[r2SCAN] CoLa3 [Pnma]: Wulff shape elongation = 1.14, degree of flatness of the equilibrium particle shape = 1.024, relative area of the most exposed facet family in the Wulff construction = 32 %, mean specific surface energy of the Wulff polyhedron = 0.75 J/m², formation energy E_f of 5 nm NPs = 0.151 eV/atom, sphericity of the equilibrium crystal shape = 0.96
[HSE06+D3] N2O6Zn [R-3]: calculated smallest direct band-gap energy E_g,dir = 5.25 eV, mass per unit volume = 3.07 g/cc, formation energy ΔE_cp relative to the most competing phases = 20 meV/atom
[r2SCAN] Al2Ca5Ge2N8 [Pbcn]: elastic stiffness C44 = 74.6 GPa, elastic stiffness C55 = 63.1 GPa, elastic stiffness C66 = 82.0 GPa
[r²SCAN+U shifted to the HSE06 gap] AgCrF4 [Pmna]: long-wavelength limit of the optical refractive index n_∞ = 1.65, high-frequency dielectric constant = 2.71, refractive index at a wavelength of 589 nm = 1.67, long-wavelength refractive-index anisotropy = 0.067, birefringence at a wavelength of 589 nm = 0.075, V-number = 43